Simulation summary

PtMgTeO6(210) (P42nm) was studied in r2SCAN (remark: may be polar), where its surface energy γ equals 1.6 J/m2.

BaN2(10-1) (C2/c) was studied in r2SCAN, where its surface energy γ equals 0.4 J/m2.

Within r2SCAN, Cu2GeTeSe2(010) (Imm2) is found to have a surface energy γ of 0.3 J/m2.

Within r2SCAN, IrCa4O6(11-20) (R-3c) (terminated by Ca2O2 over Ca) is found to have a surface energy γ of 1.0 J/m2.

The (001) surface of SrP2 (P21/c) (11.9 Å film) was studied in LDA (remark: doubtful: it includes the strain energy of another functional's geometry), where its surface energy γ equals 0.8 J/m2.

Ni3Ti2Ge(10-11) (P63/mmc) was studied in r2SCAN, where its surface energy γ equals 2.1 J/m2.

Within r2SCAN+rVV10, CaAl(HAsO4)(AsO4)·2H2O(001) (P21) is found to have a surface energy γ of 0.6 J/m2.

Within r2SCAN+U, V4SrO9(100) (P4/n) (terminated by O over VO) is found to have a surface energy γ of 1.0 J/m2.

TiFeTe(111) (F-43m) (treated as non-magnetic) was studied in r2SCAN (remark: may be polar), where its surface energy γ equals 1.7 J/m2.

Within r2SCAN, Fe8VZr3(01-12) (R3m) is found to have a surface energy γ of 2.4 J/m2.

WK2O4(010) (Pnma) was studied in r2SCAN+rVV10 (remark: perhaps lowered by a distortion), where its surface energy γ equals 0.4 J/m2.

Within r2SCAN+rVV10, SiBr2Cl2(30-2) (C2/c) is found to have a surface energy γ of 0.1 J/m2.

MnTe(110) (F-43m) was studied in r2SCAN+rVV10, where its surface energy γ equals 0.5 J/m2.

Within r2SCAN, Ni2SrP4(001) (Fddd) (terminated by half a plane of Sr over 2 P) is found to have a surface energy γ of 0.8 J/m2.

Within r2SCAN, the (100) surface of NbIr3 (Pm-3m) (ending in half a plane of Ir over NbIr) is found to have a surface energy γ of 3.5 J/m2.

Ni4Zr3Si2(10-10) (P-62m) (film thickness 21.8 Å) was studied in HSE06 (remark: doubtful: it includes the strain energy of another functional's geometry), where its surface energy γ equals 2.3 J/m2.

Within r2SCAN, Sn23Sr7Sb2O32(110) (P1) is found to have a surface energy γ of 0.3 J/m2.

Within r2SCAN, V4SiSb2(100) (I4/mcm) (terminated by half a plane of Sb over V, half a plane of Sb and V) is found to have a surface energy γ of 1.9 J/m2.

LiSbO3(11-20) (R-3c) (film thickness 5.2 Å) was studied in HSE06, where its surface energy γ equals 1.4 J/m2.

Within r2SCAN, Zn2NCl(011) (Pna21) is found to have a surface energy γ of 0.7 J/m2.

AlFe3Sc2(10-17) (R-3m) was studied in r2SCAN, where its surface energy γ equals 1.9 J/m2.

Within PBEsol, fergusonite TaYO4(110) (C2/c) (film thickness 4.7 Å) is found to have a surface energy γ of 1.1 J/m2.

Within HSE12s, the (110) surface of ScAuAg (P4/mmm) (7.4 Å film) (remark: doubtful: it includes the strain energy of another functional's geometry) is found to have a surface energy γ of 1.2 J/m2.

Zn2BaF6(10-10) (P-31m) (terminated by 2 F over Zn) was studied in r2SCAN, where its surface energy γ equals 0.6 J/m2.